Simulation summary

| Formula | Space group | Method | Real relative permittivity (n² − k²) at 633 nm | Imaginary part of the dielectric function at 633 nm |
|---|---|---|---|---|
| La2Rh4PtAs3 | P-4m2 | DFT (r2SCAN) | 0.47 | 19 |